{"compound": "tetragonal Hf-Ti-Rh compound HfTiRh", "space_group": "No. 123", "method": "r2SCAN", "avg. Bader charge (Hf) [e]": 0.60, "avg. Bader charge (Ti) [e]": 1.00, "avg. Bader charge (Rh) [e]": -1.60}
{"compound": "MgSn(SO4)2", "space_group": "C2/m", "system": "holes", "method": "HSE06 + SOC", "300 K Seebeck coefficient when doped to 1e+18 carriers per cubic centimeter [μV K⁻¹]": 662, "300 K Seebeck coefficient when doped to 1e+19 carriers per cubic centimeter [μV K⁻¹]": 464, "300 K Seebeck coefficient when doped to 1e+20 carriers per cubic centimeter [μV K⁻¹]": 269, "300 K Seebeck coefficient when doped to 1e+21 carriers per cubic centimeter [μV K⁻¹]": 97}
{"compound": "rhombohedral Ag3SSe3Ta", "space_group": "No. 160", "system": "-2.25% (0001) biaxial strain, out-of-plane dimension fixed", "method": "HSE06+BSE", "binding energy E_bind of the lowest momentum-direct exciton [eV]": 0.551}
{"compound": "BeCr2O4", "space_group": "Pnma", "method": "r2SCAN+U and HSE06", "electronic part of the relative permittivity (εel)": 4.46, "ionic permittivity": 4.30, "index of refraction (n)": 2.11, "linear birefringence": 0.070, "below-gap reflectance": 0.128, "electronic part of the polarisability (αel) [Å³ per formula unit]": 8.11}
{"compound": "BaRhTeO6", "space_group": "P312", "method": "r2SCAN and HSE06", "largest thickness-shear coupling k² [%]": 1.0, "maximum effective transverse piezoelectric coefficient e31,f [C/m²]": 0.33, "maximum piezoelectric energy-harvesting figure of merit (FOM) [GPa]": 1.0}
{"compound": "tetragonal Hg2SiTe4", "space_group": "No. 82", "system": "at 300 kelvin", "method": "r2SCAN+rVV10", "κ_lat [W m-1 K-1]": 1.2, "lattice thermal conductivity without isotope scattering [W m-1 K-1]": 1.2, "lattice thermal conductivity κL for 100 nm grains [W m-1 K-1]": 0.65, "thermal diffusivity due to phonons [mm²/s]": 0.94, "constant-volume heat capacity [MJ/(m³ K)]": 1.24, "heat-capacity-weighted mean anharmonic linewidth relative to frequency (%)": 3.1}
{"compound": "orthorhombic Ca-Cu-Au compound Ca2CuAu3", "space_group": "No. 69", "method": "r2SCAN", "ε2^inter(0.5 eV)": 51, "ε2^inter(0.75 eV)": 13, "ε2^inter(1 eV)": 5.9, "ε2^inter(1.25 eV)": 7.1, "ε2^inter(1.5 eV)": 14, "ε2^inter(2 eV)": 8.6}
{"compound": "Mg2NiRuSb2", "space_group": "Ibam", "method": "HSE06", "theoretical energy gap [eV]": 0.00}
{"compound": "monoclinic Rb2CaThO4 (rubidium calcium thorium oxide)", "space_group": "No. 10", "system": "biaxial ε∥ = +1.2%, (010) plane", "method": "PET-OMat-S (machine-learned potential)", "elastic strain energy [meV atom⁻¹]": 2.115, "half-trace of the in-plane stress tensor (compression negative) [GPa]": 1.460}
{"compound": "tetragonal CdMg2SeTe2", "space_group": "No. 119", "method": "LAK", "remark": "doubtful: it includes the strain energy of another functional's geometry", "E_form [eV per atom]": -0.97}
{"compound": "β-SSn", "method": "r2SCAN + SOC", "remark": "The undoped crystal's own electrons and holes change the coefficient by 10 μV/K or more up to 10¹⁸ per cm³ at 600 K and up to 10¹⁹ at 900 K, and the second set's often at heavier doping and lower temperature too. Those values hang on the gap, and on giving electrons and holes the same relaxation time. r2SCAN usually makes a gap too narrow. HSE06 gives these bands a gap of 0.55 eV", "ni(300 K) [per cm³]": 1.1e+16, "ni(600 K) [per cm³]": 7.2e+17, "ni(900 K) [per cm³]": 4e+18}
{"compound": "triclinic Cl2Cu9O18V4", "space_group": "No. 2", "method": "r2SCAN+U", "saturation magnetization [T]": 0.079}